compound  space group  theory  La 5d orbital occupancy per atom  La 4f orbital occupancy per atom  EF-referenced center of mass of the occupied La 4f partial DOS [eV]  Sc 3d orbital occupancy per atom  P 3p orbital occupancy per atom  EF-referenced center of mass of the occupied P 3p partial DOS [eV]
La1 P3 Sc2  P-3m1, No. 164  DFT-r2SCAN  2.1  0.2  -1.56  1.7  4.0  -2.17